Calculated properties

Within optB86b-vdW, the (110) face of tetragonal Ga2GeSe in I-42d (t_film = 10.1 Å) (remark: doubtful: it includes the strain energy of another functional's geometry) is found to have a surface energy σ of 0.67 J/m².